Calculated properties

According to r2SCAN+rVV10 with independent particles and r2SCAN+rVV10's gap, where absorption reaches 1 per μm, K2NaInP2 [Ibam] has an optical absorption edge taken at α = 1 μm⁻¹ of 1.75 eV.